First-principles data

* Zr2CuGa2 (space group C2/m): r2SCAN meta-GGA resistivity times mean free path along worst axis 25.4 ×10⁻¹⁶ Ω m²
* ZnNi2FeC (space group P4/mmm, #123): r2SCAN meta-GGA resistivity times mean free path along worst axis 29.5 ×10⁻¹⁶ Ω m²
* In3Mn5O12 (space group P1, #1): r2SCAN+U resistivity times mean free path along worst axis 227 ×10⁻¹⁶ Ω m², spin polarisation of current 100 %
* Zr2BiO2 (space group I4/mmm, #139): r2SCAN meta-GGA resistivity times mean free path along worst axis 58.7 ×10⁻¹⁶ Ω m²
* NaCuCoO4 (space group P2/m): r2SCAN+U resistivity times mean free path along worst axis 325 ×10⁻¹⁶ Ω m², spin polarisation of current 100 %
* Ti6C5O (space group C2/m, #12): r2SCAN meta-GGA resistivity times mean free path along worst axis 14.5 ×10⁻¹⁶ Ω m²
* Cr2RuPt9 (space group P4/mmm): r2SCAN meta-GGA resistivity times mean free path along worst axis 12.5 ×10⁻¹⁶ Ω m², spin polarisation of current 11 %
* Ni12MoGe3 (space group P4/mmm, #123): r2SCAN meta-GGA resistivity times mean free path along worst axis 54.7 ×10⁻¹⁶ Ω m²
* Al2Pt3Ni (space group Cmmm, #65): r2SCAN meta-GGA resistivity times mean free path along worst axis 22.4 ×10⁻¹⁶ Ω m²
* AuAg2La3 (space group Cmmm, #65): r2SCAN meta-GGA resistivity times mean free path along worst axis 15.3 ×10⁻¹⁶ Ω m²
* CoRh2Ge4 (space group C2/m): r2SCAN meta-GGA resistivity times mean free path along worst axis 48.4 ×10⁻¹⁶ Ω m²
* In6Y5 (space group Immm, #71): r2SCAN meta-GGA resistivity times mean free path along worst axis 36.3 ×10⁻¹⁶ Ω m²
* Pd5MgCa12 (space group Immm, #71): r2SCAN meta-GGA resistivity times mean free path along worst axis 26.7 ×10⁻¹⁶ Ω m²
* Ru2NbHf (space group Pmma, #51): r2SCAN meta-GGA resistivity times mean free path along worst axis 31.9 ×10⁻¹⁶ Ω m², spin polarisation of current 1 %
* BiLa4SeS2 (space group P2/m, #10): r2SCAN+rVV10 resistivity times mean free path along worst axis 38.0 ×10⁻¹⁶ Ω m²
* CaTlH (space group P4/nmm): r2SCAN meta-GGA resistivity times mean free path along worst axis 37.0 ×10⁻¹⁶ Ω m²
* La3Au2Zn3 (space group Cmcm): r2SCAN meta-GGA resistivity times mean free path along worst axis 26.9 ×10⁻¹⁶ Ω m²
* VMnTe4 (space group P2/m, #10): r2SCAN+rVV10 resistivity times mean free path along worst axis 44.1 ×10⁻¹⁶ Ω m², spin polarisation of current -20 %
* ZnBa2Ge2 (space group C2/m, #12): r2SCAN meta-GGA resistivity times mean free path along worst axis 597 ×10⁻¹⁶ Ω m²
* SnFeYLa2 (space group P4/mmm, #123): r2SCAN meta-GGA resistivity times mean free path along worst axis 32.2 ×10⁻¹⁶ Ω m²
* NiZrHfSi2 (space group C2/m, #12): r2SCAN meta-GGA resistivity times mean free path along worst axis 23.1 ×10⁻¹⁶ Ω m²
* Y6SbP2Te3 (space group C2/m, #12): r2SCAN+rVV10 resistivity times mean free path along worst axis 61.3 ×10⁻¹⁶ Ω m²
* Ga3Mg5Ba (space group Cmcm, #63): r2SCAN meta-GGA resistivity times mean free path along worst axis 36.8 ×10⁻¹⁶ Ω m²
* Al2InMg (space group P4mm, #99): r2SCAN meta-GGA resistivity times mean free path along worst axis 9.20 ×10⁻¹⁶ Ω m²
* Y5PtSe4 (space group I4/mmm): r2SCAN meta-GGA resistivity times mean free path along worst axis 23.6 ×10⁻¹⁶ Ω m²
* AgCu3 (space group P21/m, #11): r2SCAN meta-GGA resistivity times mean free path along worst axis 8.56 ×10⁻¹⁶ Ω m²
* Zn2CuPt3 (space group P4/mmm, #123): r2SCAN meta-GGA resistivity times mean free path along worst axis 9.99 ×10⁻¹⁶ Ω m²
* IrMgLa (space group Pnma, #62): r2SCAN meta-GGA resistivity times mean free path along worst axis 30.3 ×10⁻¹⁶ Ω m²
* SnNb4C2P (space group P-6m2, #187): r2SCAN meta-GGA resistivity times mean free path along worst axis 22.7 ×10⁻¹⁶ Ω m²
* Ga4ZnAg3Ba2 (space group P-4m2, #115): r2SCAN meta-GGA resistivity times mean free path along worst axis 36.4 ×10⁻¹⁶ Ω m²
* Ti3GeO (space group Cmcm, #63): r2SCAN meta-GGA resistivity times mean free path along worst axis 30.7 ×10⁻¹⁶ Ω m²
* Sr2NiPt3Ge4 (space group P-4m2): r2SCAN meta-GGA resistivity times mean free path along worst axis 45.6 ×10⁻¹⁶ Ω m²